Formula, Space group, Theory, Result
cesium hexafluoroiridate(IV) (Cs₂IrF₆), P-3m1, r2SCAN, energy above the convex hull 0.0 meV atom⁻¹; E_coh 3.98 eV atom⁻¹; crystallographic density D_x 5.65 g/cm3; formation energy E_f calculated with spin–orbit coupling (SOC) -2.474 eV atom⁻¹
Ga₃ZrCl₇, Cm, r2SCAN+rVV10, energy above the convex hull 86 meV atom⁻¹; E_coh 3.62 eV atom⁻¹; crystallographic density D_x 3.08 g/cm3